First-principles data

Formula; Space group; Functional; Remark; Result
In3AlO6; Cm; GGA-PBE; -; "cell volume 267.0 Å³; number of formula units Z 2; volume per atom 13.35 Å³"
CdZnW2O8; P2; GGA-PBE; -; "cell volume 147.8 Å³; number of formula units Z 1; volume per atom 12.32 Å³"
rock-salt MgS; Fm-3m; DFT-LDA; -; cell volume (Z = 4) 135.2 Å³
BaCaTi2O6; Amm2; rigid-ion Morse (force field); doubtful: it relaxed to a cell whose proportions differ from the given one's by over 8%; "cell volume (20 atoms) 242.3 Å³; volume per atom 12.11 Å³"
MnCo2Ni; P4/mmm; GGA-PBEsol; -; "cell volume (4 atoms) 41.22 Å³; volume per atom 10.31 Å³"
TiNb4Sb4; I4/m; DFT-LDA; -; "cell volume (Z = 2) 363.1 Å³; volume per atom 20.17 Å³"
MgCdZn2Se4; I-4; r²SCAN; -; cell volume (16 atoms) 400.3 Å³
TiAl5; Cmmm; r²SCAN; -; "cell volume (Z = 2) 189.4 Å³; volume per atom 15.78 Å³"